1. Ba2CaTi3O9 [P3m1], ion: H, by: interstitial, directions: 3: HSE06 (on a learned potential's structures, which DFT didn't relax again where its forces were small, with any size correction from that potential's own relaxations, and in HSE06's lattice) Em (H_i, 3D, HSE06) 0.77 eV